DFT results

Task: estimate the LAK result for hcp Zn (space group P63/mmc).
Answer: elastic constant C$_{66}$ 70.7 GPa
Measurements on it find a C66 of 67 GPa (hcp, single crystal).